* Ba(BF4)2 (space group C2/m): r2SCAN volume of the conventional unit cell (Z = 2) 277.2 Å³
* magnesium silicide (space group P4/nmm): vdW-DF3-opt2 cell volume V 119.5 Å³, number of atoms in the cell 6
* Sn3Ge2O10 (space group P21/c): r2SCAN unit cell volume 323.4 Å³, number of formula units Z 2
* α-TeO2 (space group P41212): r2SCAN unit-cell volume 179.2 Å³, number of atoms in the cell 12
* LiBaAgVSe4 (space group I-4): PET-OMat-S (machine-learned potential) unit cell volume (Z = 2) 427.7 Å³, volume per atom 26.73 Å³
* CuAl5 (space group P-3m1): r2SCAN cell volume (12 atoms) 181.4 Å³
* GaBP2 (space group R3m): PBE unit cell volume (hexagonal axes) 194.1 Å³, number of formula units Z 3
* ZrTiS4 (space group P-3m1): r²SCAN+rVV10 cell volume V (6 atoms) 126.4 Å³, volume per atom 21.06 Å³